[SevenNet-0 (machine-learned potential)] zinc-blende SiGe: unit cell volume = 175.3 Å³, number of atoms in the cell = 8